With HSE12, we obtain for MgBiSbF12 (P1) a calculated bandgap of 5.58 eV.

With HSE06, we obtain for C6H8O4 (P1) a calculated bandgap of 4.72 eV.

With PBEsol, we obtain for MgY3N (Pm-3m) (on the lattice of MgSc3N) a calculated bandgap of 0.00 eV.

Calculations on BaC2F2O6Pb2 (R-3m) with HSE12s yield a calculated bandgap of 5.54 eV.